Computed values

orthorhombic CuIr₂La₂ (Immm, orthorhombic); rev-vdW-DF2 (remark: doubtful: it includes the strain energy of another functional's geometry); E_form -0.6 eV/atom